Compound	Space group	Functional	Inelastic mean free path of electrons at 5 eV by G0W0 [nm]
CsMo3S3	P63/m, No. 176	G0W0 from r2SCAN	2.0